Simulation summary

According to SevenNet-0 (machine-learned potential), O6Pb2SnTi [Pmm2, #25] has a unit cell volume of 137.7 Å³, a number of atoms in the cell of 10 and a volume per atom of 13.77 Å³.